First-principles data

- Y3SnSe2 in C2/m: DFT-r2SCAN cell volume (Z = 4) 629.5 Å³, volume per atom 26.23 Å³